DFT results

We ran DFT-PBEsol on Ca2N (R-3m) and found that its cell volume V (hexagonal axes, Z = 3) is 208.8 Å³ and its volume per atom is 23.20 Å³.
We ran r2SCAN+rVV10 on Ra₄SbBr₄ (C2/m, No. 12) and found that its unit cell volume (18 atoms) is 830.9 Å³.
We ran PET-MAD-S 1.6 (machine-learned potential) on Hf₅CN₄ (C2/m, No. 12) and found that its unit cell volume (20 atoms) is 236.5 Å³.
We ran r2SCAN+rVV10 on BeLa₂Sb₂Se (P-6m2, No. 187) and found that its conventional cell volume is 214.5 Å³, its number of formula units Z is 1 and its volume per atom is 35.75 Å³.
We ran MACE-MPA-0 (machine-learned potential) on Pd₂CuIn (P4/mmm, No. 123) and found that its unit cell volume (4 atoms) is 63.09 Å³.
We ran SevenNet-0 (machine-learned potential) on AlCoMoNi (Pmmm) and found that its unit-cell volume is 51.11 Å³ and its number of atoms in the cell is 4.
We ran hybrid DFT (HSE06) on Ni2CuZn4 (I4/mmm) and found that its volume of the unit cell is 189.8 Å³ and its number of atoms in the cell is 14.
When In5P3Sb2 (R3m) is calculated with r2SCAN+D4, the volume of the conventional unit cell (hexagonal axes, 30 atoms) is 871.3 Å³ and the volume per atom is 29.04 Å³.
We ran DFT (r2SCAN) on ZnIn₅Ga₄ (C2/m, No. 12) and found that its volume of the unit cell is 443.4 Å³ and its number of formula units Z is 2.
When BGaAlSb₃ (P3m1, No. 156) is calculated with PET-MAD-S 1.6 (machine-learned potential), the conventional cell volume is 152.3 Å³ and the number of atoms in the cell is 6.
We ran PET-OMat-S (machine-learned potential) on SnSi₂Ge₃ (P3m1, No. 156) and found that its unit cell volume (Z = 1) is 146.6 Å³ and its volume per atom is 24.44 Å³.
We ran LAK on AlB2-type MgB2 (P6/mmm) and found that its unit cell volume is 28.40 Å³ and its number of atoms in the cell is 3.